Computed values

Crystal & Symmetry & Functional & Result \\
\hline
Ir$_{2}$CdAl & P4/mmm, tetragonal & HSE03 & unit cell volume 59.70 Å³; number of atoms in the cell 4 \\
ScAl$_{3}$O$_{6}$ & Cm, monoclinic & r2SCAN & unit cell volume 192.8 Å³; number of formula units Z 2; volume per atom 9.639 Å³ \\
C$_{4}$H$_{20}$Cl$_{6}$Ir$_{2}$O$_{6}$ & P$\bar{1}$, triclinic & rVV10 & unit cell volume 421.5 Å³; number of formula units Z 1; volume per atom 11.09 Å³ \\
L12 Ni$_{3}$In & - & HSE06 & unit cell volume 51.69 Å³; number of atoms in the cell 4; volume per atom 12.92 Å³ \\
BaRu$_{2}$Ge$_{2}$ & I4/mmm, tetragonal & r2SCAN & unit cell volume (10 atoms) 213.4 Å³; volume per atom 21.34 Å³ \\
ZnZr$_{3}$N & Pmmm, orthorhombic & r2SCAN+rVV10 & unit cell volume (5 atoms) 87.67 Å³ \\
ZrRu$_{2}$SiGe & I4mm, tetragonal & PBEsol & unit cell volume (Z = 2) 158.1 Å³; volume per atom 15.81 Å³ \\
Cs2AlTi2BO8 & Pna21 & r2SCAN & unit cell volume 963.2 Å³; number of formula units Z 4 \\
PbZrO3 & Amm2 & PET-MAD-S 1.6 (machine-learned potential) & unit cell volume 146.4 Å³; number of atoms in the cell 10 \\
Pd$_{3}$Ni$_{5}$Si$_{8}$ & Cm, monoclinic & PET-OMat-S (machine-learned potential) & unit cell volume (32 atoms) 424.0 Å³ \\
HfPo & P63/mmc & PBEsol+SOC & unit cell volume 98.35 Å³; number of formula units Z 2; volume per atom 24.59 Å³ \\
SiTe2 & P-3m1 & LDA & unit cell volume 78.03 Å³; number of formula units Z 1 \\